DFT results

crystal & symmetry & theory & result \\
\hline
NaClF$_2$ & P6$_3$/mmc, #194 & PET-MAD-S 1.6 (machine-learned potential) & unit cell volume (8 atoms) 135.4 Å³; volume per atom 16.92 Å³ \\
Pb3Bi2S6 & Cmcm & HSEsol & volume of the unit cell 1110 Å³; number of formula units Z 4 \\